compound & symmetry & case & functional & remark & result \\
\hline
AlLa & Pbcm & - & DFT-r2SCAN & - & C_abs/V of a small sphere in water (400–700 nm) 14 μm²/μm³; C_abs/V of a small sphere in water (700–1350 nm) 4.0 μm²/μm³ \\
InNH₃F₃ & Aem2 & - & r2SCAN+rVV10 & - & E above hull 0.0 meV per atom; atomization energy per atom 3.81 eV/atom; ρ_calc 3.69 g/cm^3 \\
BaMg3TiN4 & Cm & N vacancy, site 2a at 0.62 0 0.37, in the growth that favours it most & r2SCAN with HSE06 band edges & further charges may be stable & charge-state +3 formation energy (EF at the VB maximum) -2.93 eV; charge-state +2 formation energy (EF at the VB maximum) -2.31 eV; charge-state +1 formation energy (EF at the VB maximum) -0.87 eV; charge-state 0 formation energy (EF at the VB maximum) 1.79 eV \\
Ir₈Y₃Sr & R3m & - & DFT-r2SCAN & - & maximum ρλ over the transport axes 20.2 ×10⁻¹⁶ Ω m² \\
C₁₀H₁₆N₂S₂ & C2/c & - & r2SCAN+rVV10 & - & elastic stiffness constant C44 5.3 GPa; elastic stiffness constant C55 9.2 GPa; elastic stiffness constant C66 6.6 GPa; elastic stiffness constant C15 0.6 GPa; elastic stiffness constant C25 3.9 GPa; elastic stiffness constant C35 -0.9 GPa \\
MnCo & Pm-3m & - & DFT-r2SCAN & - & unscreened plasma frequency 5.43 eV; rms Fermi velocity ⟨v_F²⟩^(1/2) 4.18 ×10⁵ m/s; resistivity–mean free path product (ρλ) 7.63 ×10⁻¹⁶ Ω m²; degree of spin polarization of the current 85 % \\
AuBaN & C2/m & - & r2SCAN+rVV10 & - & mean atoms-in-molecules (AIM) basin volume for Ba 26.5 Å3; mean atoms-in-molecules (AIM) basin volume for Au 28.7 Å3; mean atoms-in-molecules (AIM) basin volume for N 16.2 Å3 \\
Mg₂SrS₃ & P3̄m1 & Ni incorporated on the Mg sublattice (Ni_Mg) & r2SCAN with HSE06 band edges & - & zero-phonon line for hole capture in charge state -1 2.42 eV; relaxation energy E_rel (hole capture, initial charge -1) 1.21 eV; average phonon energy for hole capture in charge state -1 17 meV; Huang–Rhys factor S (lower bound, hole capture, q = -1) 70.6; classical energy barrier for hole capture by multiphonon emission at charge -1 0.30 eV; luminescence band maximum for radiative capture of a hole by the defect with charge -1 1.20 eV \\
RuHBrCl₆ & C2 & - & r2SCAN+rVV10 & - & ruthenium 4d occupation number per atom 6.3; DOS-weighted average of E − E_VBM over occupied Ru 4d states -3.30 eV; hydrogen 1s occupation number per atom 0.5; DOS-weighted average of E − E_VBM over occupied H 1s states -6.65 eV; bromine 4p occupation number per atom 4.9; DOS-weighted average of E − E_VBM over occupied Br 4p states -2.23 eV \\
lithium gallium selenide (LiGaSe₂) & P4̄m2 & - & DFT-PBEsol & doubtful & static relative permittivity 9.0 \\
NaBr₇ & P1̄ & - & r2SCAN+rVV10 & - & enthalpy of formation -0.42 eV/atom \\
WCaSrBaO₆ & P1̄ & conduction-band electrons & r2SCAN + spin-orbit coupling & - & peak thermoelectric power factor per relaxation time at room temperature 14 ×10¹⁰ W/(m K² s); peak thermoelectric power factor per relaxation time at 600 K 36 ×10¹⁰ W/(m K² s); peak thermoelectric power factor per relaxation time at 900 K 47 ×10¹⁰ W/(m K² s) \\